Computed values

[r²SCAN+SOC] Lu6WS12 [R-3] (remark: doubtful: it includes the strain energy of another functional's geometry): formation energy = -1.85 eV/atom
[HSE] Li5Ca9(BO3)7F2 [P1]: theoretical band gap Eg = 6.02 eV
[r²SCAN] Ca4PtAu, (001)-oriented film, approximately 11 Å thick, indexed in the ordered unit cell, with Sr on the outermost Ca sites: work function Φ = 2.71 eV
[mBEEF] KLiPdCl6 [P312]: cell volume per atom = 26.8 A^3/atom
[rVV10] HSbS2 [C2/m], under biaxial strain of +1.6% in the (010) plane: strain energy = 1.386 meV/atom, half-trace of the in-plane stress tensor (compression negative) = 0.607 GPa
[r²SCAN with HSE06 band edges] Ca2LaNbO6 [Pc], missing La atom (v_La), growth conditions most conducive to defect formation: defect formation energy of the +1 charge state for EF at the valence band edge = 2.29 eV, defect formation energy of the 0 charge state for EF at the valence band edge = 3.77 eV, defect formation energy of the -3 charge state for EF at the valence band edge = 8.52 eV
[r²SCAN+rVV10] pilsenite (Bi4Te3) [R-3m]: optical dielectric constant (real part, 633 nm) = 5.6, dielectric loss factor ε″ at 633 nm wavelength = 56
[r²SCAN] Th2AlH4 [I4/mcm]: energy width ΔE of the hyperbolic window = 0.00 eV, average interband contribution to Im(ε) in the 800–2500 nm range = 27
[r²SCAN] Y2ScPd3 [P-3m1]: imaginary dielectric function ε2 (interband only) at 0.5 eV = 14, imaginary dielectric function ε2 (interband only) at 0.75 eV = 5.5, imaginary dielectric function ε2 (interband only) at 1 eV = 7.1, imaginary dielectric function ε2 (interband only) at 1.25 eV = 14, imaginary dielectric function ε2 (interband only) at 1.5 eV = 13, imaginary dielectric function ε2 (interband only) at 2 eV = 7.2
[r²SCAN with HSE06 band edges] KTaP2O6(P2O7) [P212121], substitutional Cl on the O site (Cl_O), 4a site, fractional coordinates 0.1, 0.4, 0.92, growth limit where the defect forms most readily (remark: further charges may be stable): defect formation energy of the +1 charge state for EF at the valence band edge = -3.08 eV, defect formation energy of the 0 charge state for EF at the valence band edge = 0.82 eV, defect formation energy of the -1 charge state for EF at the valence band edge = 6.41 eV
[LAK] GeSn4C [Cm], at 3 GPa: density of states N(E) averaged over approximately EF ± 0.2 eV = 0.108 states/eV per atom
[r²SCAN with HSE06 band edges] SrCaSn [Pnma], missing Ca atom (v_Ca): ε(0/1−) − Ev = 0.01 eV, Ec − ε(0/1−) = 0.66 eV, ε(1−/2−) − Ev = 0.05 eV, Ec − ε(1−/2−) = 0.62 eV